First-principles data

- MgPtTaO6 (space group P42nm): DFT (r2SCAN) unit-cell volume (18 atoms) 200.7 Å³, volume per atom 11.15 Å³